We ran WC on intermetallic MgZr2Rh (P4mm) and found that its unit cell volume is 76.94 Å³ and its number of atoms in the cell is 4.

When Hf6CN2 (P-31m) is calculated with r2SCAN+SOC, the conventional cell volume (Z = 1) is 141.7 Å³.

We ran rev-vdW-DF2 on KMoOCl2F3 (P-1) and found that its unit-cell volume (Z = 2) is 315.2 Å³ and its volume per atom is 19.70 Å³.

We ran r2SCAN+U on gadolinium copper oxide (Gd2CuO4) (I4/mmm) and found that its volume of the unit cell is 179.1 Å³ and its number of atoms in the cell is 14.

When ZrSiC2 (P3m1) is calculated with PET-OMAD-S (machine-learned potential), the unit cell volume is 52.89 Å³ and the number of formula units Z is 1.

We ran rev-vdW-DF2 on GeBi2S2Te2 (R3m) and found that its unit-cell volume (hexagonal axes) is 578.1 Å³ and its number of formula units Z is 3.

We ran AM05 on rubidium cobalt oxide (RbCoO2) (P63/mmc) and found that its cell volume V is 94.33 Å³ and its number of formula units Z is 2.

We ran DFT (r2SCAN) on WIr2 (Pnma) and found that its cell volume (12 atoms) is 175.6 Å³.